Computed values

r²SCAN gives Ga₇Zn₅Ba (Imm2, no. 44) an average volume per atom of 18.2 Å³ per atom.
HSE gives VRuCl₆ (P31m, no. 157) a max abs(m) in V atomic spheres of 1.77 μB and a max abs(m) in Ru atomic spheres of 0.77 μB.
r2SCAN+rVV10 with HSE06 band edges predicts that a Tm-for-W substitution in 2H-WS₂ (remark: further charges may be stable) has a number of unpaired spins in the 0 charge state (4f electrons not counted) of 1 and a number of unpaired spins in the -1 charge state (4f electrons not counted) of 0.00.
r²SCAN predicts that CuBaP (P6₃/mmc, no. 194) has a shear modulus μ of 40.6 GPa, a Young modulus of 100 GPa, a lateral contraction ratio ν of 0.24, a density of 5.51 g/cm³, a modulus of hydrostatic compression of 63.5 GPa and an AU of 0.06.